Simulation summary

## LaNi2O5Y [Pm]
r2SCAN0 results
conventional cell volume: 218.6 Å³
number of formula units Z: 2
volume per atom: 12.15 Å³

## stannite Cu2CdSiTe4 [I-42m]
DFT-PBEsol results
conventional cell volume: 436.3 Å³
number of atoms in the cell: 16

## Mo3Si [I4/mcm]
DFT-r2SCAN results
conventional cell volume (Z = 8): 479.7 Å³

## CoFePt [Cmcm]
EAM (force field) results
conventional cell volume: 142.1 Å³
number of formula units Z: 4

## LaTiSbS6 [Pmc21]
r2SCAN+rVV10 results
conventional cell volume: 401.9 Å³
number of atoms in the cell: 18

## AgGeY [P6_3mc]
DFT-PBE results
conventional cell volume (6 atoms): 128.2 Å³

## BC2Lu2 [I4/mmm]
DFT-PBEsol results
conventional cell volume (Z = 2): 128.7 Å³

## CoLiNa4O4 [Pmn2_1]
PBE+U results
conventional cell volume: 268.6 Å³
number of atoms in the cell: 20
volume per atom: 13.43 Å³

## Ni3Sb [Pm-3m]
DFT-r2SCAN results
conventional cell volume (Z = 1): 50.36 Å³
volume per atom: 12.59 Å³

## B4P3Sb [P-43m]
PET-MAD-S 1.6 (machine-learned potential) results
conventional cell volume (Z = 1): 104.7 Å³
volume per atom: 13.09 Å³

## Al4Pb [P-3m1]
MACE-MPA-0 (machine-learned potential) results
conventional cell volume (Z = 1): 102.8 Å³

## K2BaIrO5 [Immm]
r2SCAN-L results
conventional cell volume: 286.5 Å³
number of atoms in the cell: 18

## Ag4Hg2SeSI4 [Cm]
DFT-PBEsol results
conventional cell volume: 739.7 Å³
number of formula units Z: 2
volume per atom: 30.82 Å³

## Ga3In2P3S3 [Pmm2]
DFT-r2SCAN results
conventional cell volume: 255.3 Å³
number of atoms in the cell: 11

## LiNaSe2Zn [P3m1]
SevenNet-0+D3(BJ) (machine-learned potential) results
conventional cell volume: 101.2 Å³
number of formula units Z: 1

## PtS9SeSn4 [Cm]
MACE-MPA-0+D3(BJ) (machine-learned potential) results
conventional cell volume: 656.1 Å³
number of atoms in the cell: 30
volume per atom: 21.87 Å³

## TaAs [I41md]
DFT-PBEsol results
conventional cell volume: 136.7 Å³
number of atoms in the cell: 8

## K2PtS2 [Immm]
DFT-HSE06 results
conventional cell volume (Z = 2): 244.1 Å³

## CZr2 [P4_2/mnm]
DFT-PBEsol results
conventional cell volume: 100.1 Å³
number of formula units Z: 2

## Ni2GaO2(BO3) [Pbam]
r2SCAN+U results
conventional cell volume (Z = 4): 337.7 Å³

## HgPbSe2 [P4/mmm]
DFT-PBEsol results
conventional cell volume: 102.5 Å³
number of atoms in the cell: 4

## inverse spinel Fe2MgO4 [Imma]
DFT-HSE06 results
conventional cell volume: 292.0 Å³
number of formula units Z: 4

## AgCaI3 [R-3]
DFT-r2SCAN results
conventional cell volume (hexagonal axes): 1098 Å³
number of atoms in the cell: 30

## CuMgAsSe4 [I-4]
r2SCAN+rVV10 results
conventional cell volume: 333.6 Å³
number of atoms in the cell: 14

## HfNbPtSe6 [P3m1]
PBE+D3(BJ) results
conventional cell volume (9 atoms): 197.8 Å³

## CaClSeTl [R3m]
r2SCAN+rVV10 results
conventional cell volume (hexagonal axes): 351.0 Å³
number of formula units Z: 3

## monoclinic CaO5Si2
r2SCAN+rVV10 results
conventional cell volume: 318.7 Å³
number of formula units Z: 4

## Ti8C3N4 [R-3m]
DFT-r2SCAN results
conventional cell volume (hexagonal axes): 466.6 Å³
number of formula units Z: 3
volume per atom: 10.37 Å³

## calcite-type BO3Sc
DFT-r2SCAN results
conventional cell volume (hexagonal axes, 30 atoms): 300.6 Å³

## In2SbSe [I4_1/amd]
DFT-r2SCAN results
conventional cell volume: 423.5 Å³
number of atoms in the cell: 16

## Br5Cs3Mg [I4/mcm]
SevenNet-0 (machine-learned potential) results
conventional cell volume: 1536 Å³
number of formula units Z: 4

## Al3BNAs3 [P1]
DFT-r2SCAN results
conventional cell volume (8 atoms): 138.0 Å³
volume per atom: 17.26 Å³